| formula | space group | method | remark | result |
|---|---|---|---|---|
| AgAlS2 | P3m1, no. 156 | WC | - | cell volume 71.82 Å³; number of atoms in the cell 4 |
| CaGe2Pt3 | P6/mmm, no. 191 | r2SCAN meta-GGA | - | volume of the conventional unit cell (6 atoms) 108.4 Å³ |
| Gd2Pt5Si2 | P4/mmm | TM | - | unit cell volume 152.8 Å³; number of atoms in the cell 9; volume per atom 16.98 Å³ |
| Li4O6TaY | C2, no. 5 | SevenNet-l3i5 (machine-learned potential) | - | volume of the unit cell (24 atoms) 253.5 Å³ |
| Br6Cs2GeSn | Pm, no. 6 | r²SCAN+rVV10 | - | cell volume V (10 atoms) 364.4 Å³ |
| Hg4Hf5N4 | P-3m1 | r2SCAN meta-GGA | - | unit cell volume 210.1 Å³; number of formula units Z 1 |
| Al2Cu3Y | P6/mmm, no. 191 | BEEF-vdW | - | cell volume V 97.71 Å³; number of formula units Z 1; volume per atom 16.28 Å³ |
| K2O6SnW | P4/mmm, no. 123 | PET-OMat-S (machine-learned potential) | - | cell volume 134.7 Å³; number of formula units Z 1 |
| normal spinel Mg2SnO4 | Fd-3m | PET-OMAD-S (machine-learned potential) | - | unit cell volume 632.7 Å³; number of atoms in the cell 56 |
| Li2MnGaN4 | I-4 | r²SCANh | - | unit cell volume 173.6 Å³; number of atoms in the cell 16 |
| TiGe | P4/nmm | MACE-MPA-0 (machine-learned potential) | - | unit-cell volume (Z = 2) 65.78 Å³; volume per atom 16.45 Å³ |
| B2H10N2 | Pc, no. 7 | r2SCAN meta-GGA | - | cell volume (28 atoms) 210.8 Å³; volume per atom 7.530 Å³ |
| Cu3Au-type Ir3Sc | - | PET-OMat-S (machine-learned potential) | - | conventional cell volume (4 atoms) 61.43 Å³ |
| Ta4SeS | Imma | r²SCAN+D3(BJ) | - | volume of the conventional unit cell 432.0 Å³; number of formula units Z 4 |
| GeTiO4 | Pmc21 | r2SCAN meta-GGA | doubtful: two programs disagree under PBEsol | volume of the unit cell (Z = 2) 153.3 Å³; volume per atom 12.77 Å³ |
| SbSe5Ta | I4mm, no. 107 | PET-OMat-S (machine-learned potential) | - | cell volume V (Z = 2) 657.8 Å³; volume per atom 46.98 Å³ |